Computed values

| compound | space group | theory | smallest vertical gap relative to the band gap Eg, both from DD-r2SCANH [eV] |
|---|---|---|---|
| Cu2InAlS4 | I-4 | DD-r²SCANH with spin-orbit coupling | 0.00 |
| rhombohedral ScSb3Te6 | R-3m | DD-r²SCANH with spin-orbit coupling | 0.10 |